Simulation summary

BaSrOTe in P4/nmm, holes
functional: r2SCAN with spin–orbit coupling
maximum power factor divided by relaxation time at 300 K: 24 ×10¹⁰ W/(m K² s)
maximum power factor divided by relaxation time at 600 K: 55 ×10¹⁰ W/(m K² s)
maximum power factor divided by relaxation time at 900 K: 78 ×10¹⁰ W/(m K² s)